First-principles data

According to AFQMC on cohesion (against r2SCAN+rVV10), rhombohedral KMoAsS (No. 160) has a correction by AFQMC to the cohesive energy of 0.12 eV per atom.
According to AFQMC on cohesion (against r2SCAN), rock-salt aluminium nitride has a correction by AFQMC to the cohesive energy of 0.01 eV per atom.
According to AFQMC on cohesion (against r2SCAN), trigonal HgAs2O6 (No. 162) has a correction by AFQMC to the cohesive energy of 0.07 eV per atom.
According to AFQMC on cohesion (against r2SCAN+rVV10), tetragonal silicon(IV) sulfide has a correction by AFQMC to the cohesive energy of -0.04 eV per atom.